DFT results

DFT-LDA run on Mg3ZnO4 (I-42m) finished: volume of the unit cell = 183.1 Å³, number of formula units Z = 2